Computed values

formula  space group  case  theory  remark  work function φ [eV]
Bi2 In2 Sn1  C2/m, No. 12  (31-1) facet, Bi2 In2 Sn1 termination above Bi2 In2 Sn1  r2SCAN+rVV10  -  4.0
Co1 Si2 Tm1  Cmcm, No. 63  (131) facet, without spin polarization  r2SCAN meta-GGA  -  4.3
Ta5Cu4Ge4  I4/m  (101) surface, 10.3 Å film  DFT (PBEsol)  -  4.3
Fe1 Ga1 Mn1 Ni1  F-43m, No. 216  (110) facet, 6.0 Å thick film  r2SCAN meta-GGA  doubtful  4.7
H2CoO2  -  sheet, spins up-up-down  rev-vdW-DF2  -  2.2
NaCl-type gadolinium monotelluride  -  (111) facet, Te termination above Gd  r2SCAN+rVV10  -  5.0
Au1 Ge2 La1 Pd1  P4/nmm, No. 129  (100) facet, Au1 Ge2 La1 Pd1 termination above Au1 Ge2 La1 Pd1  r2SCAN meta-GGA  -  4.1
Co3 Ir1 Nb2  P6_3/mmc, No. 194  (10-10) facet, 12.3 Å thick film  SG4  -  4.1
Al3 Co2 Hf3 Rh1  P-62m, No. 189  (10-10) facet, 11.9 Å thick film  r2SCAN+rVV10  -  4.1
Bi3 Te4  R-3m, No. 166  ultrathin sheet, 1 layer thick  v2-sregTM  -  4.4
Co2 Ge4 Y3  C2/m, No. 12  (100) facet, half a plane of Y termination above Ge  r2SCAN meta-GGA  -  3.0
LaBi3Mn4O12  Pm  (100) surface, ending in 2 O over O and Bi2Mn2  r2SCAN meta-GGA  -  4.5
L12 Ni3Sn  Pm-3m  (110) surface, ending in 2 Ni over NiSn  r2SCAN meta-GGA  -  4.2
B4 Ni1 Sm1  Pbam, No. 55  (101) facet, without spin polarization  r2SCAN meta-GGA  -  3.6
Pt2 Sc1 Si1  Cmcm, No. 63  (131) facet  r2SCAN+rVV10  -  4.3
Ba2YCu4O8 (Y-124)  Cmmm, No. 65  (001) facet, Cu4O6 termination above Ba2YO2  r2SCAN meta-GGA  -  6.1
NaIn2Ga  Pnma  (012) surface  r2SCAN+rVV10  -  3.7
Ge5 Se1 Te4  I4/mmm, No. 139  (1110) facet, Ge4.5Te4Se (out of Ge5 Se1 Te4) termination above Ge5 Se1 Te4  r2SCAN+rVV10  -  4.7
Co1 Fe4 Ni1 Pt2  P4mm, No. 99  (110) facet, 3.8 Å thick film  r2SCAN meta-GGA  -  4.8
Cu1 Rh3 Zn2  -  (010) thin film, parent-cubic {110} orientation, thickness of about 13 Å, with replacement of the outermost copper by silver  HSE06 hybrid DFT  -  4.9
N5 Sc4 Zr1  Immm, No. 71  (010) facet, 8.9 Å thick film  DFT (PBEsol)  doubtful  2.6
Ag1 Sn3 Ti5  P6_3/mcm, No. 193  (0001) facet  r2SCAN+rVV10  -  3.8
Cu4 Ge4 Y3  Immm, No. 71  (001) facet, half a plane of Y termination above YGe2  r2SCAN meta-GGA  -  2.4
Ge4 Mo1 W1  -  (110) thin film, approx. thickness 9 Å, V instead of the outermost Mo  DFT (PBEsol)  -  4.3
V2AlC (vanadium aluminum carbide)  R3m, No. 160  (01-12) facet, V termination above C, V and Al  r2SCAN meta-GGA  -  3.9